Computed values

Formula & Space group & Method & Result \\
\hline
InAl3Sb4 & #115 & PET-OMAD-S (machine-learned potential) & conventional cell volume (8 atoms) 243.2 Å³ \\
Ca3ZnO4 & #38 & DFT (PBEsol) & unit cell volume (Z = 2) 262.6 Å³; volume per atom 16.41 Å³ \\